Simulation summary

According to r2SCAN meta-GGA, Mg2ZnAs2 [Ibam] (+1.5% uniaxial strain along [001]) has a longest distance from As to its first shell of neighbours of 2.910 Å and a mean transverse strain of -0.544 %.